DFT results

compound & symmetry & method & result \\
\hline
HgZn3Te4 & Pmn21 & r2SCAN+rVV10 & unit cell volume 473.4 Å³; number of formula units Z 2; volume per atom 29.59 Å³ \\
Fe₃Ni₂Co₃Ga₂ intermetallic & P4mm & PBE & unit-cell volume (10 atoms) 118.0 Å³ \\
Mg₂Ni₂Zn intermetallic & I4/mmm & r²SCAN & volume of the conventional unit cell (Z = 2) 143.7 Å³; volume per atom 14.37 Å³ \\
CSiTiW & R3m & PBEsol & cell volume V (hexagonal axes) 153.8 Å³; number of formula units Z 3 \\
rhodium selenide (Rh₂Se₃) & Pbcn & r²SCAN & conventional cell volume 366.6 Å³; number of atoms in the cell 20; volume per atom 18.33 Å³ \\
gallium ruthenium oxide (GaRu₂O₆) & P321 & r²SCAN & cell volume 273.8 Å³; number of formula units Z 3 \\
TiVC2 & P4/mmm & PBE & cell volume (4 atoms) 38.11 Å³; volume per atom 9.527 Å³ \\
CaMg5Cu2 & Immm & r²SCAN & conventional cell volume (16 atoms) 344.3 Å³ \\
Zr₂NiCu intermetallic & P2₁/m & PET-OMat-S (machine-learned potential) & volume of the unit cell 137.5 Å³; number of atoms in the cell 8 \\
Y₂NiCu₃ intermetallic & Pmm2 & r²SCAN & unit-cell volume 107.3 Å³; number of atoms in the cell 6 \\
CmPo2O5Br & I4/mmm & r²SCAN & conventional cell volume (36 atoms) 590.4 Å³; volume per atom 16.40 Å³ \\
aluminum gallium phosphide (Al₂Ga₃P₅) & R3m & GFN1-xTB (tight binding) & cell volume V (hexagonal axes) 661.0 Å³; number of formula units Z 3 \\